r²SCAN+rVV10 predicts that the 155Gd Mössbauer spectrum of RbGdCuS3 (Cmcm) has an isomer shift δ at the Gd site referred to a source embedded in SmPd3 of 0.48 mm/s, a Gd quadrupole coupling constant of 3.11 mm/s, a Vzz(Gd) of 7.07 ×10²¹ V/m² and an EFG asymmetry (Gd) of 0.11.